r2SCAN gives tau7-Fe2Al3Si3 (300 K) a median mean free path of heat-carrying phonons of 46 nm, a median heat-carrier speed of 4.3 km s⁻¹ and a κ-weighted median phonon relaxation time of 9.4 ps.

r2SCAN predicts that Sr2MgCu3Sb4 (space group P-4m2) has a d_NN(Cu–Sb) of 2.59 Å, a d_NN(Mg–Sb) of 2.81 Å and a d_NN(Sr–Cu) of 3.51 Å.

r2SCAN predicts that Sc8Ni2Al (space group C2/m, monoclinic) has a theoretical bandgap of 0.0 eV.

r2SCAN predicts that Ti3Pd2Pt (space group P4/mmm) has an elastic stiffness constant C11 of 314 GPa, an elastic stiffness constant C12 of 71.2 GPa, an elastic stiffness constant C13 of 139 GPa, an elastic stiffness constant C33 of 285 GPa, an elastic stiffness constant C44 of 88.4 GPa and an elastic stiffness constant C66 of 34.3 GPa.

r2SCAN+U predicts that CoCrB2O6 (space group C2/c, monoclinic) has a bulk modulus B_0 of 270 GPa.

r2SCAN predicts that YCo4Sn4Ge2 (space group I-42m, tetragonal) has a saturation magnetization of 0.083 T and an electron spin polarisation at ε_F of 17 %.

r2SCAN predicts that Ni3Pd2Se8 (space group C2/m, monoclinic) has a formation enthalpy of -0.3 eV per atom.

rMS-RPBEl gives ordered Ga0.5Al0.5N (space group P4/mmm, tetragonal) ((100) plane strained biaxially by -2%) a volume per atom of 9 Å3/atom.

r2SCAN predicts that Ba2CaPd4Sn3 (space group P-4m2, tetragonal) has a formation enthalpy of -0.8 eV per atom.

r2SCAN with spin–orbit coupling predicts that hole transport in ordered CuIn0.5Al0.5Te2 (space group I-42m, tetragonal) (remark: The undoped crystal's own electrons and holes change the coefficient by 10 μV/K or more up to 10¹⁸ per cm³ at 600 K and up to 10¹⁹ at 900 K, and the second set's often at heavier doping and lower temperature too. Those values, of which some even have their sign reversed, hang on the gap, and on giving electrons and holes the same relaxation time. r2SCAN usually makes a gap too narrow. HSE06 gives these bands a gap of 1.00 eV) has a maximum PF/τ at 300 K of 5.5 ×10¹⁰ W/(m K² s), a maximum PF/τ at 600 K of 20 ×10¹⁰ W/(m K² s) and a maximum PF/τ at 900 K of 43 ×10¹⁰ W/(m K² s).

r2SCAN-L predicts that a Mo dopant on a vanadium site in V2WB6 (space group P6/mmm, hexagonal) (1 out of 6) (remark: doubtful: it includes the strain energy of another functional's geometry) has a substitutional energy of 1.5 eV.

r2SCAN gives TaRh3Co3Al (space group Amm2, orthorhombic) (shear strain of +2.25% between the [001] and [010] directions) a DOS near E_F (about ±0.2 eV) of 0.805 states/eV per atom, a strain energy per atom of 2.294 meV per atom and a shear stress τ of 2.540 GPa.